Simulation summary

According to r²SCAN+U, SrNi₂(PO₄)₂ (P1̄) has a second-order elastic constant C44 of 59.0 GPa, a second-order elastic constant C55 of 50.5 GPa, a second-order elastic constant C66 of 56.6 GPa, a second-order elastic constant C14 of 14.7 GPa, a second-order elastic constant C15 of 18.7 GPa and a second-order elastic constant C16 of 6.9 GPa.
At the r²SCAN+rVV10 level, Ba(AsF6)2 (P1) shows a second-order elastic constant C11 of 36.2 GPa, a second-order elastic constant C12 of 15.5 GPa, a second-order elastic constant C13 of 10.7 GPa, a second-order elastic constant C22 of 41.0 GPa, a second-order elastic constant C23 of 8.6 GPa and a second-order elastic constant C33 of 32.2 GPa.
At the r²SCAN level, CaLaPdZn (Amm2) shows a second-order elastic constant C44 of 17.5 GPa, a second-order elastic constant C55 of 23.1 GPa and a second-order elastic constant C66 of 23.0 GPa.
At the r²SCAN level, La₄PdCu₃ (Pmm2) shows a second-order elastic constant C44 of 15.3 GPa, a second-order elastic constant C55 of 4.1 GPa and a second-order elastic constant C66 of 12.7 GPa.
At the r²SCAN+rVV10 level, Ca₂BiSb₂ (Immm) shows a second-order elastic constant C44 of 9.2 GPa, a second-order elastic constant C55 of 30.1 GPa and a second-order elastic constant C66 of 18.6 GPa.
According to r²SCAN, Zr₃Zn₂Al₄ (C2/m) has a second-order elastic constant C11 of 246 GPa, a second-order elastic constant C12 of 63.4 GPa, a second-order elastic constant C13 of 36.3 GPa, a second-order elastic constant C22 of 235 GPa, a second-order elastic constant C23 of 65.8 GPa and a second-order elastic constant C33 of 238 GPa.
According to r²SCAN+U, NaNi(SO4)F (C2/c) has a second-order elastic constant C46 of 4.8 GPa.
According to r²SCAN+rVV10, C₃H₆LiO₇P (P1̄) has a second-order elastic constant C24 of -3.7 GPa, a second-order elastic constant C25 of -3.0 GPa, a second-order elastic constant C26 of -1.5 GPa, a second-order elastic constant C34 of -3.2 GPa, a second-order elastic constant C35 of 1.8 GPa and a second-order elastic constant C36 of -1.1 GPa.